First-principles data

B3LYP+SOC gives Cs₂HfLi₂Se₄ (No. 21) a calculated E_gap of 3.92 eV.

r2SCAN predicts that Ce₈Gd₂O₁₉ (No. 115) has a calculated E_gap of 2.07 eV.

OFR2 gives AgAuCa₂ (No. 123) a calculated E_gap of 0.00 eV.

SCAN0 predicts that GaAl2As3 (P3m1) has a calculated E_gap of 2.75 eV.

HSE06 gives AgCuZrS3 (Cmcm) a calculated E_gap of 1.40 eV.

r²SCAN+U gives Ba3CuSb2O9 (C2/m) a calculated E_gap of 1.03 eV.

HSE06 gives Cl₆CsInKLu (No. 146) (with the lattice vectors of CsKScInCl₆) a calculated E_gap of 4.22 eV.

When Mg0.5Zn0.5O (alloy) is measured, the band gap is 4.5 eV (film, metastable solid solution). r²SCAN0 gives MgZnO2 (P4/nmm) (at 2 GPa) a calculated E_gap of 5.11 eV.